Computed values

6H-SiC in P6<sub>3</sub>mc by DFT (PBEsol) -> cell volume (Z = 6) 124.0 Å³
SrCdZn in P-6m2 by DFT (r2SCAN) -> cell volume (Z = 1) 82.38 Å³
Mn<sub>2</sub>CoCuGe<sub>2</sub> in P-6m2 by MACE-MPA-0 (machine-learned potential) -> cell volume (6 atoms) 79.26 Å³
HgSn<sub>3</sub>SbP in P2<sub>1</sub>/m by r2SCAN+rVV10 -> cell volume 324.5 Å³, number of atoms in the cell 12